[DFT-r2SCAN] MnFeB2 in P21/m, (001) surface, ending in Fe over B: work function = 3.80 eV
[r²SCAN+U] Nd₂Co(SO₄)₂(TeO₃)₂ in P1̄: field gradient Vzz (Co) = 10.1 ×10²¹ V/m², field gradient's asymmetry (Co) = 0.51, quadrupole coupling size (Co) = 102 MHz, highest NQR line (Co) = 21.4 MHz, field gradient Vzz (Te) = -48.6 ×10²¹ V/m², field gradient's asymmetry (Te) = 0.14
[DFT-r2SCAN] Hf₆CSb in R3̄: density = 12.48 g/cm³, mean distance to the nearest neighbour = 2.349 Å, lattice constant a = 8.584 Å, lattice constant c = 7.534 Å, mean distance from the Hf site to its first shell of neighbours = 2.244 Å
[r²SCAN+rVV10] C₁₃H₁₄AgClN₂O₄S₂ in P1̄: electron density of states mass = 5.3 m_e, effective density of conduction states at 300 K = 3e+20 per cm³, distance to the next conduction band = 0.00 eV, hole mass = 10 m_e, hole density of states mass = 6.3 m_e, effective density of valence states at 300 K = 3.9e+20 per cm³
[DFT-PBEsol] ScGaN2 in P2/m: volume = 10.3 Å³/atom
[DFT-r2SCAN] Na₂Cd₃Si₃O₁₀ in C2/c: hole mass (at 10° from c) = 2.3 m_e, hole mass (along b) = 5.1 m_e, hole mass (at 10° from the normal to the bc plane) = 7.8 m_e
[r²SCAN+SOC] Sn₃As₂S₆ in P3̄, valence-band holes (remark: The undoped crystal's own electrons and holes change the coefficient by 10 μV/K or more up to 10¹⁸ per cm³ at 600 K and up to 10¹⁹ at 900 K, and the second set's often at heavier doping and lower temperature too. Those values hang on the gap, and on giving electrons and holes the same relaxation time. r2SCAN usually makes a gap too narrow. HSE06 gives these bands a gap of 0.76 eV): Seebeck coefficient at 600 K (doping 1e+18 per cm³) = 293 μV/K, Seebeck coefficient at 600 K (doping 1e+19 per cm³) = 217 μV/K, Seebeck coefficient at 600 K (doping 1e+20 per cm³) = 77 μV/K
[DFT-r2SCAN] TiIrZnAl in F4̄3m: electrons per atom (filled shells, Al 3p) = 2.8, band centre from the valence band top (filled shells, Al 3p) = -3.89 eV